When Ta<sub>3</sub>Rh (Pm-3n) is calculated with MACE-MPA-0 (machine-learned potential), the cell volume V is 135.5 Å³, the number of formula units Z is 2 and the volume per atom is 16.93 Å³.